Ag2CdSiS4 in I-42m, holes by r2SCAN+SOC => (S²σ/τ)_max at T = 300 K 9.6 ×10¹⁰ W/(m K² s), (S²σ/τ)_max at T = 600 K 24 ×10¹⁰ W/(m K² s), (S²σ/τ)_max at T = 900 K 36 ×10¹⁰ W/(m K² s)
Y2HfO5 in Cmcm, +1.2% biaxial strain in the (001) plane by GGA-PBEsol => CBM effective mass 0.52 m0
Au5In in P-62m by r²SCAN => lowest zone-centre optic mode frequency (negative when imaginary) 43.01 cm-1
C8H14O2N2 in P-1 by r2SCAN+rVV10 => energy above the convex hull 93 meV atom⁻¹, cohesive energy 4.54 eV atom⁻¹, volumetric mass density 1.37 g/cm3
CoSb3 skutterudite by HSE => calculated Eg 0.7 eV; vs observed: band gap 0.23 eV (skutterudite)
VGa in P21/m by r²SCAN => Ga NQCC (absolute value) 17.3 MHz, highest pure quadrupole resonance frequency of gallium 9.83 MHz
PbWO4 in I4_1/amd by LAK => CBM effective mass 0.93 m0
HfZrPdAg in P4mm by r²SCAN => Drude plasma frequency 4.23 eV, vF,rms 5.18 ×10⁵ m/s, product of resistivity and mean free path 14.8 ×10⁻¹⁶ Ω m², minimum plasma frequency 4.14 eV, ħω_p (max) 4.39 eV, ρλ product along the best axis 14.0 ×10⁻¹⁶ Ω m²
Ba2PtZn3Ga4 in P-4m2 by r²SCAN => electric field gradient (EFG) Vzz at barium nuclei 2.62 ×10²¹ V/m², Ba quadrupolar asymmetry parameter ηQ 0.13, Ba NQCC (absolute value) 14.9 MHz, highest pure quadrupole resonance frequency of barium 7.49 MHz
Ho2Zn17 in R-3m, (01-12)-oriented surface, outermost layer a half layer of Zn, subsurface Ho by r²SCAN => displacement of surface zinc atoms away from the middle of the slab -0.06 Å
CaNiAsN in P4/nmm by r²SCAN => ρph(300 K) in the ab plane 29.58 uOhm cm, 300 K lattice-scattering resistivity along c 147.5 uOhm cm, λe-ph 0.358, mean free path le of conduction electrons at 300 K 4.860 nm
zircon-type ZrSiO4, diffusion of interstitial copper, charge state +2, unpaired electrons: 1 by CCSD(T) embedded in RPA+ (remark: this method missed its lab check) => diffusion barrier along [0 0 1] 0.30 eV
rock-salt SnSb by GGA-PBEsol => volumetric mass density 7.073 g/cm3, mean distance to the closest neighbouring atom 3.045 Å, cell parameter a 6.090 Å, average distance from the Sn site to its 3 nearest neighbors 3.045 Å; vs observed: density 6.94 g/cm³ (B1), a = 6.13 Å (NaCl type)
Fe8Co2Ga in C2/m by r²SCAN => maximum local magnetic moment 2.87 μ_B, magnetisation μ0M 2.21 T, modulus of the electron spin polarization P(EF) 37 %, energy change from FM to the most stable non-FM ordering 119 meV per magnetic atom
Ca2CuCoN2 in Pmmm by r2SCAN shifted to the HSE06 gap => static refractive index n(0) 3.23, ε_inf 10.4, index of refraction at 589 nm 2.89, static electronic birefringence 0.520, birefringence Δn at 589 nm 1.523, threshold energy for direct absorption of 1 per micrometer 1.26 eV
fergusonite LuNbO4 in C2/c by Boltzmann equation in r2SCAN => coherence fraction κC/(κP + κC) at 300 K from r2SCAN BTE calculations 8.47 %, ratio of κL in the most conductive direction to that in the least conductive at 300 K (Boltzmann transport, r²SCAN) 1.37, smallest eigenvalue of the κL tensor at 300 K (r2SCAN-BTE) 4.03 W/(m K), mean relative phonon linewidth at 300 K (BTE, r2SCAN) 2.55 %, directionally averaged lattice thermal conductivity κL at 300 K from the r2SCAN phonon BTE 4.92 W/(m K), r²SCAN κl,avg at T = 300 K and grain size d = 20 nm 2.7 W/(m K)
NaHgReO4 in Cmcm by r2SCAN+rVV10 => electric field gradient (EFG) Vzz at sodium nuclei -1.08 ×10²¹ V/m², Na quadrupolar asymmetry parameter ηQ 0.97, Na NQCC (absolute value) 2.72 MHz, highest pure quadrupole resonance frequency of sodium 1.56 MHz, electric field gradient (EFG) Vzz at rhenium nuclei 7.50 ×10²¹ V/m², Re quadrupolar asymmetry parameter ηQ 0.86
Zr4C3 in C2/m by r²SCAN => average volume per atom 15 Å³/atom
BaLa2Se4 in Fd-3m by GGA-PBEsol => formation enthalpy -1.9 eV atom⁻¹
BiMnO3 in C2/c by r2SCAN+U => elastic stiffness C46 1.2 GPa
CoAsP in P21 by r²SCAN => energy above the convex hull 30 meV atom⁻¹, cohesive energy 4.04 eV atom⁻¹, volumetric mass density 6.46 g/cm3
Cd3TeS2 in Fdd2, S on Cd's site, site 16b at 0.02 0.08 0.51 by HSE (remark: further charges may be stable) => (+2/+1) defect level above the top of the valence band 0.15 eV, (+2/+1) defect level below the bottom of the conduction band 1.52 eV, (+1/0) defect level above the top of the valence band 0.25 eV, (+1/0) defect level below the bottom of the conduction band 1.42 eV, (0/−1) defect level above the top of the valence band 1.32 eV, (0/−1) defect level below the bottom of the conduction band 0.35 eV
CsHg3Br7 in C2/m by r2SCAN+SOC => spin splitting of the valence band 0.00 meV, spin-splitting parameter α of the valence band 0.00 eV Å, magnitude of the conduction-band spin splitting 0.00 meV, coefficient α of the linear-in-k spin splitting in the conduction band 0.00 eV Å
Na2In2RhO6 in C2/m by r²SCAN => magnetic moment on the rhodium atom 0.56 μ_B
Sc5In6 in Immm by r²SCAN => density of electronic states at εF 0.61 per eV per atom
Ge2CN4 in Aea2, on the lattice of Si2CN4 by HSE => calculated lowest direct bandgap 5.424 eV
HfZrSn2S8 in P2/m, +2.25% shear strain between [100] and [010] by TPSS => calculated lowest direct bandgap 0.891 eV
C2H8N2S2Zn2 in Pbca by HSE => calculated Eg 4.5 eV
Pr3NS3 in Pnma by r²SCAN => average Bader charge of Pr 1.95 e, average Bader charge of N -1.72 e, average Bader charge of S -1.38 e
ordered AlP0.5Sb0.5 in Cm by HSE => formation enthalpy -0.5 eV atom⁻¹
Bi2Te2Se in P2_1/m by r2SCAN+SOC (remark: The undoped crystal's own electrons and holes change the coefficient by 10 μV/K or more up to 10¹⁹ per cm³ at 300 K, up to 10²⁰ at 600 K and up to 10²¹ at 900 K, and the second set's often at heavier doping and lower temperature too. Those values, of which some even have their sign reversed, hang on the gap, and on giving electrons and holes the same relaxation time. r2SCAN usually makes a gap too narrow. HSE06 gives these bands a gap of 0.17 eV) => undoped σ/τ along the least conducting axis at 300 K 0.27 ×10¹⁸ per Ω m s, undoped σ/τ along the least conducting axis at 600 K 1.7 ×10¹⁸ per Ω m s, undoped σ/τ along the least conducting axis at 900 K 3.5 ×10¹⁸ per Ω m s
CaAgHgCl5 in C2/c by r2SCAN+rVV10 => average volume per atom 29 Å³/atom